Simulation summary

Crystal & Space group & Theory & Result \\
\hline
double perovskite Ba₂MgO₆Os & - & r2SCAN, for the best-conducting or the mean polarisation & lowest plasmon energy (best-conducting or mean polarization) 0.83 eV \\
calcium yttrium aluminate & Aem2 & DFT-r2SCAN & net magnetization 0.00 μ_B/atom \\